Y2RuRh (space group P4/mmm) was studied in r2SCAN, where its shear modulus equals 47.3 GPa, its Young's modulus E equals 125 GPa, its Poisson's ratio equals 0.32, its crystallographic density Dx equals 8.05 g/cm3, its bulk modulus of elasticity equals 118 GPa and its Ranganathan–Ostoja-Starzewski anisotropy index equals 0.25.

monoclinic Be₂₃N₂₂Si₅ (space group Pm) was studied in r2SCAN, where its shear modulus equals 177 GPa and its Young's modulus E equals 422 GPa.

La2Ni3AgGa4 (space group P-4m2) was studied in r2SCAN, where its shear modulus equals 21.5 GPa, its Young's modulus E equals 60.2 GPa, its Poisson's ratio equals 0.40, its crystallographic density Dx equals 7.65 g/cm3, its bulk modulus of elasticity equals 101 GPa and its Ranganathan–Ostoja-Starzewski anisotropy index equals 5.0.

Within r2SCAN, MgVRu2 (space group P4/mmm) is found to have a shear modulus of 88.4 GPa, a Young's modulus E of 228 GPa, a Poisson's ratio of 0.29, a crystallographic density Dx of 8.18 g/cm3, a bulk modulus of elasticity of 176 GPa and a Ranganathan–Ostoja-Starzewski anisotropy index of 0.20.

Within r2SCAN, Zr6Co23 (space group Fm-3m) is found to have a shear modulus of 88.0 GPa, a Young's modulus E of 226 GPa, a Poisson's ratio of 0.28, a crystallographic density Dx of 8.35 g/cm3, a bulk modulus of elasticity of 173 GPa and a Ranganathan–Ostoja-Starzewski anisotropy index of 0.23.

Sr2PtCu (space group P21/m) was studied in r2SCAN, where its shear modulus equals 22 GPa and its Young's modulus E equals 57 GPa.

Within r2SCAN+rVV10, trigonal Ag₂BaLaSb₂ (space group P3̄m1) is found to have a shear modulus of 29.9 GPa, a Young's modulus E of 76.3 GPa, a Poisson's ratio of 0.28, a crystallographic density Dx of 7.04 g/cm3, a bulk modulus of elasticity of 53.7 GPa and a Ranganathan–Ostoja-Starzewski anisotropy index of 0.67.

Within r2SCAN, LaNbRu (space group P4/nmm) is found to have a shear modulus of 22.0 GPa, a Young's modulus E of 61.3 GPa, a Poisson's ratio of 0.39, a crystallographic density Dx of 7.97 g/cm3, a bulk modulus of elasticity of 90.6 GPa and a Ranganathan–Ostoja-Starzewski anisotropy index of 1.2.

tetragonal Ge₂La₂Y (space group P4/mbm) was studied in r2SCAN, where its shear modulus equals 37.9 GPa, its Young's modulus E equals 94.7 GPa, its Poisson's ratio equals 0.25, its crystallographic density Dx equals 6.06 g/cm3, its bulk modulus of elasticity equals 62.9 GPa and its Ranganathan–Ostoja-Starzewski anisotropy index equals 0.08.

LiMoO3 (space group R3c) was studied in r2SCAN, where its shear modulus equals 101 GPa and its Young's modulus E equals 246 GPa.

Within r2SCAN, orthorhombic Pd₃Si₂Sr (space group Imma) is found to have a shear modulus of 50.4 GPa, a Young's modulus E of 133 GPa, a Poisson's ratio of 0.32, a crystallographic density Dx of 7.32 g/cm3, a bulk modulus of elasticity of 120 GPa and a Ranganathan–Ostoja-Starzewski anisotropy index of 0.14.

Within PBEsol, hexagonal RhRu₃ (space group P6₃/mmc) is found to have a shear modulus of 204 GPa and a Young's modulus E of 508 GPa.

Sr3YIr8 (space group R3m) was studied in r2SCAN, where its shear modulus equals 58 GPa and its Young's modulus E equals 157 GPa.

monoclinic Li₃Se₄ (space group C2) was studied in r2SCAN+rVV10, where its shear modulus equals 16 GPa and its Young's modulus E equals 41 GPa.

Within r2SCAN, tetragonal Cu₄Zn (space group I4/m) is found to have a shear modulus of 50.8 GPa, a Young's modulus E of 137 GPa, a Poisson's ratio of 0.35, a crystallographic density Dx of 8.98 g/cm3, a bulk modulus of elasticity of 152 GPa and a Ranganathan–Ostoja-Starzewski anisotropy index of 2.4.

tetragonal Ba₂MnO₄ (space group I4/mmm) was studied in r2SCAN+U, where its shear modulus equals 56.7 GPa, its Young's modulus E equals 145 GPa, its Poisson's ratio equals 0.28, its crystallographic density Dx equals 6.38 g/cm3, its bulk modulus of elasticity equals 108 GPa and its Ranganathan–Ostoja-Starzewski anisotropy index equals 0.67.

Within r2SCAN, Sc4PtAu3 (space group Pmmm) is found to have a shear modulus of 42.0 GPa, a Young's modulus E of 113 GPa, a Poisson's ratio of 0.35, a crystallographic density Dx of 10.6 g/cm3, a bulk modulus of elasticity of 124 GPa and a Ranganathan–Ostoja-Starzewski anisotropy index of 0.46.

HfRu2PtIn2 (space group P4/mmm) was studied in r2SCAN, where its shear modulus equals 83 GPa and its Young's modulus E equals 217 GPa.

Within r2SCAN, TeOF2 (space group P21) is found to have a shear modulus of 13.8 GPa, a Young's modulus E of 34.0 GPa, a Poisson's ratio of 0.23, a crystallographic density Dx of 4.91 g/cm3, a bulk modulus of elasticity of 20.7 GPa and a Ranganathan–Ostoja-Starzewski anisotropy index of 4.0.

Within r2SCAN, YMg3Ga2 (space group Immm) is found to have a shear modulus of 36.4 GPa, a Young's modulus E of 89.2 GPa, a Poisson's ratio of 0.23, a crystallographic density Dx of 3.84 g/cm3, a bulk modulus of elasticity of 53.9 GPa and a Ranganathan–Ostoja-Starzewski anisotropy index of 0.19.

Within r2SCAN, tetragonal Ge₂Pd₂Sr (space group I4/mmm) is found to have a shear modulus of 34.3 GPa, a Young's modulus E of 90.6 GPa, a Poisson's ratio of 0.32, a crystallographic density Dx of 7.44 g/cm3, a bulk modulus of elasticity of 83.6 GPa and a Ranganathan–Ostoja-Starzewski anisotropy index of 0.45.

tetragonal Ag₂AlSe₄Zn (space group I4̄) was studied in r2SCAN+rVV10, where its shear modulus equals 12.8 GPa, its Young's modulus E equals 35.8 GPa, its Poisson's ratio equals 0.40, its crystallographic density Dx equals 5.38 g/cm3, its bulk modulus of elasticity equals 60.8 GPa and its Ranganathan–Ostoja-Starzewski anisotropy index equals 1.3.

cubic In₁₂PtSc₄ (space group Im3̄m) was studied in r2SCAN, where its shear modulus equals 30.6 GPa, its Young's modulus E equals 80.5 GPa, its Poisson's ratio equals 0.31, its crystallographic density Dx equals 7.51 g/cm3, its bulk modulus of elasticity equals 72.2 GPa and its Ranganathan–Ostoja-Starzewski anisotropy index equals 0.10.

cubic Cr₄CuMnS₈ (space group F4̄3m) was studied in r2SCAN, where its shear modulus equals 34.6 GPa, its Young's modulus E equals 92.4 GPa, its Poisson's ratio equals 0.33, its crystallographic density Dx equals 3.90 g/cm3, its bulk modulus of elasticity equals 92.9 GPa and its Ranganathan–Ostoja-Starzewski anisotropy index equals 0.04.